[DFT-HSE06] trigonal TlPt2S3 (space group #164): total magnetic moment = 0.00 μB per formula unit
[DFT-PBE] GdAu6Si2 (space group P4/mmm): total magnetic moment = 0.00 μB per formula unit
[r2SCANh] triclinic Zn16PbSn15As8P24 (space group #1): total magnetic moment = 0.00 μB per formula unit
[DFT-HSE06] orthorhombic LaCo2AsN (space group #63) (remark: other calculations of this phase find no net moment): total magnetic moment = 4.00 μB per formula unit
[r2SCAN+rVV10] monoclinic Sc5Te6 (space group #12): total magnetic moment = 0.00 μB per formula unit
[DFT-r2SCAN] rhombohedral PrCoO3 (praseodymium cobaltite) (space group #167) (remark: 4f moments left out): total magnetic moment = 0.00 μB per formula unit
[rev-vdW-DF2] monoclinic HfTaSe4 (space group #12): total magnetic moment = 0.00 μB per formula unit
[DFT-PBEsol] tetragonal BaCoCO2 (space group #123) (remark: another spin order may be lower): total magnetic moment = 0.80 μB per formula unit
[DFT-PBEsol] orthorhombic Co3Pt3Ni2 (space group #25) (remark: another spin order may be lower): total magnetic moment = 7.64 μB per formula unit
[DFT-r2SCAN] cubic LiMnPdGe (space group #216): total magnetic moment = 4.17 μB per formula unit
[DFT-r2SCAN] LuCuO2 (space group P63/mmc): total magnetic moment = 0.00 μB per formula unit
[PBE+U] orthorhombic EuBi2Nb2O9 (space group #36): total magnetic moment = 0.00 μB per formula unit
[DFT-r2SCAN] tetragonal HoTa4C5 (space group #87) (remark: 4f moments left out): total magnetic moment = 0.00 μB per formula unit
[DFT-r2SCAN] tetragonal ErNiBi2 (space group #129) (remark: 4f moments left out): total magnetic moment = 0.00 μB per formula unit
[r2SCAN+U+rVV10] trigonal Mn4NI5 (space group #157): total magnetic moment = 0.00 μB per formula unit
[TM] trigonal Au7Mn2 (space group #162) (remark: not the ground state): total magnetic moment = 8.61 μB per formula unit
[r2SCAN+D4] trigonal RhSeI (space group #156): total magnetic moment = 0.00 μB per formula unit
[r2SCAN+U] wurtzite cobalt(II) oxide: total magnetic moment = 0.00 μB per formula unit
[DFT-PBEsol] SrCuFeB2 (space group I-4m2): total magnetic moment = 0.26 μB per formula unit
[DFT-r2SCAN] rhombohedral TlBO2 (thallium metaborate) (space group #167): total magnetic moment = 0.00 μB per formula unit
[DFT-PBE] monoclinic Pb7S2I10 (space group #6): total magnetic moment = 0.00 μB per formula unit
[r2SCAN0] rhombohedral YCuF6 (space group #166) (remark: another spin order may be lower): total magnetic moment = 2.0 μB per formula unit
[DFT-r2SCAN] tetragonal EuCoGeN (space group #129): total magnetic moment = 0.00 μB per formula unit
[PBE+U] GdAl3B3 (space group P63/mmc): total magnetic moment = 0.00 μB per formula unit
[MS-PBEl] trigonal Au2CrO2 (space group #164) (remark: doubtful: the k-mesh, or the interpolation on it, may be too coarse; another spin order may be lower): total magnetic moment = 2.70 μB per formula unit
[r2SCAN+rVV10] trigonal Lu2PBr2 (space group #164): total magnetic moment = 0.00 μB per formula unit
[DFT-r2SCAN] triclinic La7Ga16ZrO36 (space group #1) (remark: the magnetic order is undecided): total magnetic moment = 1.00 μB per formula unit
[DFT-r2SCAN] monoclinic Mg2NiTa2O8 (space group #15) (remark: the magnetic order is undecided): total magnetic moment = 2.00 μB per formula unit
[DFT-r2SCAN] hexagonal RbTa3Mo6Si18N36 (space group #174): total magnetic moment = 0.00 μB per formula unit
[DFT-r2SCAN] cubic CaIn3 (space group #221): total magnetic moment = 0.00 μB per formula unit
[r2SCAN+U] orthorhombic LiMnAsO4 (lithium manganese arsenate) (space group #63): total magnetic moment = 0.00 μB per formula unit
[DFT-r2SCAN] rhombohedral MnNi2SeO6 (space group #146) (remark: another spin order may be lower): total magnetic moment = 5.0 μB per formula unit